DFT results

When fcc Sr is calculated with PET-OMAD-S (machine-learned potential), the cell volume V is 207.9 Å³ and the number of atoms in the cell is 4.
When SrPbH6 [R-3] is calculated with LDA (remark: doubtful), the conventional cell volume (hexagonal axes) is 269.8 Å³ and the number of formula units Z is 3.
When LiWO3(OH)·H2O [P21] is calculated with r2SCAN+rVV10, the unit cell volume (Z = 2) is 183.2 Å³.
When FeMnO6Y2 [P-6m2, #187] is calculated with MACE-MPA-0 (machine-learned potential) (remark: not the ground state), the unit cell volume (10 atoms) is 131.4 Å³.